DFT (r2SCAN) gives Ba3GeO5 (#140) a mean electronic permittivity of 3.68.